Computed values

r²SCAN run on YSeO4F (#12) finished: energy above the hull (EAH) = 0.0 meV atom⁻¹, cohesive energy Ec = 4.95 eV/atom, ρ = 4.04 g/cm³
r²SCAN run on GaS2BrO8 (#12) finished: energy above the hull (EAH) = 56 meV atom⁻¹, cohesive energy Ec = 4.01 eV/atom, ρ = 3.19 g/cm³
r2SCAN+U run on Fe2YBa3O9 (#156) finished: energy above the hull (EAH) = 8 meV atom⁻¹, ρ = 5.96 g/cm³
r²SCAN run on Sr3ZrSi2O9 (P21/c) finished: energy above the hull (EAH) = 0.0 meV atom⁻¹, cohesive energy Ec = 6.44 eV/atom, ρ = 4.27 g/cm³